Simulation summary

Al2Zr5C3 (space group R-3m); DFT (LDA); unit-cell volume (hexagonal axes): 474.6 Å³; number of formula units Z: 3
S2Br2 (space group Aea2); r2SCAN+rVV10; unit-cell volume (16 atoms): 550.4 Å³
HgAg2Pd4 (space group Immm); OFR2; unit-cell volume: 223.2 Å³; number of atoms in the cell: 14
CoNdB5O10 (space group P21/c); r2SCAN+U; unit-cell volume: 625.6 Å³; number of atoms in the cell: 68
Na2Ta2SeS3 (space group P3m1); PET-OMat-S (machine-learned potential); unit-cell volume (8 atoms): 148.8 Å³; volume per atom: 18.60 Å³
WSc6O12 (space group R-3); DFT-PBEsol; unit-cell volume (hexagonal axes): 640.8 Å³; number of atoms in the cell: 57
NiCoPt4 (space group P4/nmm); EAM (force field); unit-cell volume (12 atoms): 162.3 Å³
Pt3IrW4 (space group Fmm2); PET-OMat-S (machine-learned potential); unit-cell volume: 494.3 Å³; number of atoms in the cell: 32
BaAl2Si2O8 (barium aluminosilicate) (space group P-3); rigid-ion Morse (force field); unit-cell volume (Z = 1): 186.2 Å³; volume per atom: 14.32 Å³
SnNi2Ca (space group Pmma); DFT (r2SCAN); unit-cell volume (Z = 2): 145.5 Å³
NbCl4 (niobium tetrachloride) (space group C2/m); rev-vdW-DF2; unit-cell volume: 481.8 Å³; number of formula units Z: 4
SnF4 (tin(IV) fluoride) (space group I41/a); r2SCAN+rVV10; unit-cell volume: 230.2 Å³; number of atoms in the cell: 20
Ga2ZnSiP4 (space group I-42m); SCAN+rVV10; unit-cell volume: 310.0 Å³; number of formula units Z: 2
Ti4CaSrO8 (space group Amm2); r2SCAN+D3(BJ); unit-cell volume: 304.7 Å³; number of atoms in the cell: 28
In2PtCo2Pd (space group P3m1); PET-OMat-S (machine-learned potential); unit-cell volume (Z = 1): 94.44 Å³; volume per atom: 15.74 Å³
NiPt2Pd3Ge3 (space group Pm); DFT-PBEsol; unit-cell volume (9 atoms): 129.6 Å³